First-principles data

Sr18PdTi6Ge2O36 (Fmmm) was studied in r²SCAN, where its net magnetic moment per formula unit equals 0.00 μB.
Within r²SCAN, SrSnSb2 (I-42d) is found to have a net magnetic moment per formula unit of 0.00 μB.
Within r2SCAN+rVV10, NiGaTe (R-3m) is found to have a net magnetic moment per formula unit of 0.00 μB.
Within r²SCAN, GaAl2N3 (P3m1) is found to have a net magnetic moment per formula unit of 0.00 μB.
Within r²SCAN, CaAl4 (I4/mmm) is found to have a net magnetic moment per formula unit of 0.00 μB.
Within GGA-PBE, B32 LiZn is found to have a net magnetic moment per formula unit of 0.00 μB.
Mg3Hg2Se5 (C2) was studied in r2SCANh, where its net magnetic moment per formula unit equals 0.00 μB.
Within r²SCAN, Hf2GaSb3 (P-4m2) is found to have a net magnetic moment per formula unit of 0.00 μB.
Within r2SCAN+U, o-lutetium manganite is found to have a net magnetic moment per formula unit of 4.0 μB.
Rh3Co2 (I4/mmm) was studied in PBEsol+SOC (remark: another spin order may be lower), where its net magnetic moment per formula unit equals 3.43 μB.
Y2Cd6O9 (P-31m) was studied in r²SCAN, where its net magnetic moment per formula unit equals 0.00 μB.
Within r²SCAN, Na7Li (P4/mmm) is found to have a net magnetic moment per formula unit of 0.00 μB.
Within r²SCAN, LiY2I3 (I4/mmm) is found to have a net magnetic moment per formula unit of 0.00 μB.
La2CrMnS6 (Fm-3m) was studied in LDA (remark: another spin order may be lower), where its net magnetic moment per formula unit equals 6.86 μB.
CoNiO3 (R-3) was studied in GGA-PBE, where its net magnetic moment per formula unit equals 1.00 μB.
Within r2SCAN+rVV10, Li3B2 (P6_3/mmc) is found to have a net magnetic moment per formula unit of 0.00 μB.
Mn3TaO8 (C2/m) was studied in HSE, where its net magnetic moment per formula unit equals 0.00 μB.
Pt4NiCu5 (C2/m) was studied in HSE (remark: another spin order may be lower), where its net magnetic moment per formula unit equals 1.68 μB.
Within HSE06+D3, Bi4MgTe7 (P-3m1) is found to have a net magnetic moment per formula unit of 0.00 μB.
Within GGA-PBEsol, TiNbO4 (I-4m2) is found to have a net magnetic moment per formula unit of 0.55 μB.
DyRhP (P-6m2) was studied in r²SCAN (remark: 4f moments left out), where its net magnetic moment per formula unit equals 0.00 μB.
EuBi3 (P4/mmm) was studied in optB88-vdW+U, where its net magnetic moment per formula unit equals 0.00 μB.
Ti2TaO3 (P4/mmm) was studied in r²SCAN, where its net magnetic moment per formula unit equals 0.00 μB.
Within r²SCAN, LiAg2F6 (Pc) is found to have a net magnetic moment per formula unit of 0.00 μB.